First-principles data

We ran r2SCAN meta-GGA on YMn3Al9 (space group C2/m, No. 12) and found that its elastic modulus c46 is -7.8 GPa.
We ran r²SCAN+rVV10 on K2ReOCl5 (space group Pnma) and found that its elastic modulus c44 is 12.4 GPa, its elastic modulus c55 is 8.0 GPa and its elastic modulus c66 is 13.1 GPa.